Simulation summary

r2SCAN+U predicts that Ba2MnB6O12 [R-3] has a Nv at 300 K of 3.8e+20 per cm³, a valence-band separation Ev1 − Ev2 within the VBM spin channel of 0.04 eV and an energy offset to the valence-band maximum of the other spin channel of 1.74 eV.